First-principles data

GGA-PBEsol gives MgZnSnO4 (space group Imma) a calculated energy gap of 0.93 eV.
r²SCAN predicts that Hf6Rh3Au4Sn7 (space group R3) has a calculated energy gap of 0.00 eV.
GGA-PBEsol gives B2 HfRu (space group Pm-3m) a calculated energy gap of 0.00 eV.
GGA-PBEsol gives Na3OCl (space group Pm-3m) (biaxially strained by +1% in the (001) plane) a calculated energy gap of 2.02 eV.
GW (G0W0@LDA) predicts that Al3PSb2 (space group P3m1) has a calculated energy gap of 0.51 eV.
r2SCAN+rVV10 predicts that Cs2SrPb (space group Fm-3m) has a calculated energy gap of 0.00 eV.
DFT-LDA gives ScAlN2 (space group P4/mmm) a calculated energy gap of 0.48 eV.
DFT-LDA predicts that hafnium ditelluride (HfTe2) (space group P-3m1) has a calculated energy gap of 0.00 eV.
r²SCAN gives ScTi2VC4 (space group R-3m) a calculated energy gap of 0.00 eV.
GGA-PBEsol predicts that orthorhombic nickel germanide (uniaxial strain ε = +0.8% along [100]) has a calculated energy gap of 0.00 eV.
HSE06@PBE gives c-boron nitride (uniaxial strain ε = +3% along [110]) a calculated energy gap of 5.41 eV. When unstrained BN (cubic, F-43m) is measured, the band gap is 6.4 eV.
HSEsol gives Ga4Te2SeS (space group P3m1) a calculated energy gap of 0.72 eV.